Simulation summary

DFT (PBEsol) run on monoclinic BaSr4N2Se2 (space group C2/m) finished: unit cell volume (Z = 2) = 476.3 Å³
DFT (r2SCAN) run on orthorhombic Ca3MgAg2Tl6Al3 (space group F222) finished: unit cell volume (Z = 4) = 1500 Å³
SevenNet-l3i5+D3(BJ) (machine-learned potential) run on YSc2In2N5 (space group C2/m) finished: unit cell volume = 250.3 Å³, number of formula units Z = 2
MS2 run on Li2PdGa (space group F-43m) finished: unit cell volume = 219.3 Å³, number of atoms in the cell = 16, volume per atom = 13.71 Å³
PET-OMAD-S (machine-learned potential) run on tetragonal beryllium tin lead arsenide Be2SnPbAs4 (space group I-4) finished: unit cell volume = 358.2 Å³, number of formula units Z = 2
PET-OMAD-S (machine-learned potential) run on triclinic BeAlGaTe3Se (space group P1) finished: unit cell volume (7 atoms) = 185.0 Å³
PET-OMAD-S (machine-learned potential) run on MoSb (space group P-6m2) finished: unit cell volume = 38.18 Å³, number of formula units Z = 1, volume per atom = 19.09 Å³
DFT (r2SCAN) run on NaReN2 (space group R-3m) finished: unit cell volume (hexagonal axes, Z = 3) = 129.2 Å³
DFT (r2SCAN) run on cubic NbWCo4 intermetallic (space group F-43m) finished: unit cell volume = 304.1 Å³, number of formula units Z = 4
DFT (LDA) run on Al2B2P3As (space group P3m1) finished: unit cell volume = 127.0 Å³, number of formula units Z = 1, volume per atom = 15.88 Å³
PET-MAD-S 1.6 (machine-learned potential) run on tetragonal barium strontium scandium sulfide Ba2SrSc2S6 (space group I4mm) finished: unit cell volume (22 atoms) = 599.5 Å³
DFT (r2SCAN) run on monoclinic gallium hafnium nitride GaHf6N3 (space group P21/m) finished: unit cell volume = 305.8 Å³, number of formula units Z = 2
r²SCAN+U run on Mg13Mn17O48 (space group P-1) finished: unit cell volume = 797.2 Å³, number of formula units Z = 1
PET-OMAD-S (machine-learned potential) run on YCuSTe (space group R-3m) finished: unit cell volume (hexagonal axes, 24 atoms) = 548.6 Å³
DFT (r2SCAN) run on trigonal sodium hexahydroxogermanate(IV) (space group P-3) finished: unit cell volume = 132.9 Å³, number of atoms in the cell = 15, volume per atom = 8.860 Å³
r²SCAN+D4 run on orthorhombic cesium dysprosium zinc telluride CsDyZnTe3 (space group Cmcm) finished: unit cell volume (Z = 4) = 865.2 Å³, volume per atom = 36.05 Å³